Simulation summary

## Co₂NiPt₆ [Fmmm, no. 69]
DFT (r2SCAN) results
mean atomic volume: 14.0 Å³ per atom